Simulation summary

At the AM05 level, rock-salt SnS [Fm-3m] shows a unit cell volume (Z = 4) of 194.6 Å³. At the DFT (r2SCAN) level, LaFe$_{12}$B$_6$ [R$\bar{3}$m] shows a unit cell volume (hexagonal axes) of 610.5 Å³ and a number of atoms in the cell of 57. According to DFT (r2SCAN), Y$_3$Pd$_4$Sn$_4$ [Immm] has a volume of the unit cell of 480.3 Å³ and a number of formula units Z of 2. At the EAM (force field) level, WPt$_5$ [P4/mmm] shows a conventional cell volume (6 atoms) of 92.77 Å³. At the PET-OMAD-S (machine-learned potential) level, Rb$_2$ClBr [P4/mmm] shows a unit cell volume of 150.9 Å³ and a number of formula units Z of 1. At the CHGNet 0.3.0 (machine-learned potential) level, rock-salt PbTe shows a cell volume V of 284.2 Å³, a number of atoms in the cell of 8 and a volume per atom of 35.52 Å³. According to DFT (r2SCAN), V$_{16}$Se$_{15}$Cl [Fmm2] has a conventional cell volume (Z = 4) of 2363 Å³. According to r²SCAN+rVV10, SnB$_4$S$_7$ [Pmn2$_1$] has a volume of the conventional unit cell (Z = 2) of 384.2 Å³. At the DFT (r2SCAN) level, Mg(OH)F [Pnma] shows a unit-cell volume of 143.7 Å³, a number of formula units Z of 4 and a volume per atom of 8.980 Å³. According to HSEsol+SOC, Zr3TiO [Pm-3m] has a conventional cell volume of 86.99 Å³ and a number of atoms in the cell of 5. At the revTPSS level, Mg$_4$In$_2$N [I4$_1$/amd] shows a cell volume (28 atoms) of 507.4 Å³. At the OFR2 level, Cu$_3$Sn [P6$_3$/mmc] shows a unit-cell volume (Z = 2) of 111.3 Å³. According to WC, MgHfO3 [R-3] has a cell volume (hexagonal axes, 30 atoms) of 344.2 Å³ and a volume per atom of 11.47 Å³. At the DFT (PBEsol) level, PbSe$_2$ [I4/mcm] shows a volume of the conventional unit cell of 314.2 Å³ and a number of formula units Z of 4. According to DFT (r2SCAN), CaY$_2$Al [P4/mmm] has a unit-cell volume (Z = 1) of 122.2 Å³ and a volume per atom of 30.56 Å³. At the DFT (r2SCAN) level, Ta6AlSiC4 [P-6m2] shows a cell volume V of 156.1 Å³, a number of formula units Z of 1 and a volume per atom of 13.01 Å³. According to DFT (PBEsol), Li$_2$PbSi [P6$_3$/mmc] has a cell volume V (8 atoms) of 173.8 Å³. At the DFT (r2SCAN) level, Fe$_4$GeN$_5$ [I$\bar{4}$] shows a unit cell volume (Z = 2) of 222.8 Å³. At the DFT (PBEsol) level, MgIrAgIn [P$\bar{4}$2m] shows a unit cell volume of 268.2 Å³, a number of atoms in the cell of 16 and a volume per atom of 16.76 Å³. At the DFT (r2SCAN) level, Nb$_2$O$_5$ [P$\bar{1}$] shows a unit cell volume of 959.0 Å³ and a number of formula units Z of 10. At the optB86b-vdW level, InBN2 [P-6m2] shows a cell volume of 57.36 Å³, a number of atoms in the cell of 4 and a volume per atom of 14.34 Å³. According to r²SCAN+U, Y$_5$W$_2$O$_{12}$ [C2/m] has a conventional cell volume of 503.5 Å³ and a number of atoms in the cell of 38. At the TM level, NiAl4Ge [P4/mmm] shows a unit-cell volume (Z = 1) of 98.42 Å³. At the GFN1-xTB (tight binding) level, Al$_2$Ga$_4$AsP$_5$ [P1] shows a unit-cell volume (12 atoms) of 266.5 Å³. According to DFT (LDA), Ca$_2$AuAs [R3m] has a unit cell volume (hexagonal axes, Z = 3) of 311.2 Å³. At the DFT (r2SCAN) level, Si3CO8 [C2] shows a volume of the conventional unit cell (Z = 2) of 335.5 Å³ and a volume per atom of 13.98 Å³. According to vdW-DF-C09, HfPtSe$_4$ [C2/m] has a conventional cell volume of 270.7 Å³ and a number of formula units Z of 2. At the DFT (r2SCAN) level, Cs$_3$InSb$_2$ [C2/m] shows a cell volume of 1244 Å³ and a number of atoms in the cell of 24. At the DFT (PBEsol) level, Cr4AlSnC2 [P-6m2] shows a unit-cell volume (8 atoms) of 92.92 Å³. According to DFT (r2SCAN), RaAcPt$_2$ [P2$_1$/m] has a volume of the conventional unit cell of 238.6 Å³, a number of atoms in the cell of 8 and a volume per atom of 29.82 Å³. At the DFT (r2SCAN) level, Ti$_3$ZnC [Pm$\bar{3}$m] shows a conventional cell volume (Z = 1) of 71.40 Å³. According to DFT (PBEsol), kyawthuite (SbBiO$_4$) [C2/c] has a volume of the unit cell of 321.6 Å³, a number of atoms in the cell of 24 and a volume per atom of 13.40 Å³.